Computed values

## ErCo4B in P6/mmm, hexagonal
DFT-r2SCAN results
shortest Co–B distance: 2.04 Å
Co–Co nearest-neighbor distance: 2.41 Å
shortest Er–B distance: 2.88 Å
shortest Er–Co distance: 2.88 Å

## CaY3Mg6 in P21/m, monoclinic
DFT-r2SCAN results
shear modulus μ: 22.9 GPa
elastic modulus (E): 57.4 GPa
Poisson ratio (ν): 0.25
ρ: 2.76 g/cm^3
bulk modulus: 38.5 GPa
universal anisotropic index: 2.3

## cubic perovskite CsCaF3 in Pm-3m, at 300 K
DFT-r2SCAN results
median mean free path of heat carriers: 4.4 nm
median phonon group velocity (heat-carrying modes): 2.9 km s⁻¹
median τph (heat carriers): 1.1 ps

## Ca2AuN in R-3m, rhombohedral
DFT-r2SCAN results
shear modulus μ: 33.7 GPa
elastic modulus (E): 85.4 GPa
Poisson ratio (ν): 0.27
ρ: 6.00 g/cm^3
bulk modulus: 61.1 GPa
universal anisotropic index: 0.38

## Cs3VS4 in Pnma
r2SCAN+rVV10 results
E_f: -1.45 eV per atom

## K2NaFeO3 in Cmme, orthorhombic, (001)-oriented surface, terminated by half a plane of Na, with K beneath
r2SCAN+U results
γ_surf: 0.77 J/m^2

## C8H14ClN3O4 in P-1, triclinic
r2SCAN+rVV10 shifted to the HSE06 gap results
n(589 nm) at 58° from c: 1.55
n(589 nm) at 39° from c: 1.67
refractive index n at 36° from [100] (λ = 589 nm): 1.77

## In3Ga2AlP2As4 in P1, triclinic
MACE-MPA-0 (machine-learned potential) results
VRH shear modulus G: 28.27 GPa
modulus of elasticity (Hill average): 73.71 GPa
highest Γ-point phonon frequency of the simulation cell: 368.3 cm^-1
E_mix (ref. Ga5AlP2As4 and In5AlP2As4, both R3): 11.04 meV atom⁻¹
polycrystalline Poisson's ratio ν (Hill average): 0.303
empirically estimated Vickers hardness: 4.270 GPa